r²SCAN run on tetragonal HfAu₂ (space group I4/mmm) finished: cell volume V (6 atoms) = 110.1 Å³
revPBE+D3 run on chalcopyrite MgSiN2 (space group I-42d) finished: unit cell volume (Z = 4) = 171.5 Å³
r²SCAN run on tetragonal Sr₂CoPtN (space group P4/mmm) finished: unit cell volume = 101.1 Å³, number of atoms in the cell = 5
GGA-PBEsol run on tetragonal VCo₂Ge (space group I4/mmm) finished: volume of the conventional unit cell = 92.19 Å³, number of formula units Z = 2
r²SCAN run on SrCu2Sn2Bi4 (space group P3m1) finished: cell volume = 291.8 Å³, number of atoms in the cell = 9
r²SCAN run on monoclinic Y₄Co₂Sn₅ (space group C2/m) finished: cell volume V = 509.9 Å³, number of formula units Z = 2
r²SCAN run on Ta3Al5 (space group Cmmm) finished: conventional cell volume (16 atoms) = 258.8 Å³, volume per atom = 16.17 Å³
MS-B86bl run on MoSi2C3 (space group I-4m2) finished: cell volume (Z = 2) = 136.2 Å³